Computed values

| formula | symmetry | functional | electron Frohlich coupling | electron polaron binding [meV] | electron polaron mass [m_e] | hole Frohlich coupling | mean longitudinal polar phonon [meV] |
|---|---|---|---|---|---|---|---|
| B3 Ba5 Br1 O9 | C2221 | r2SCAN | 3.58 | 145 | 1.3 | 8.60 | 39 |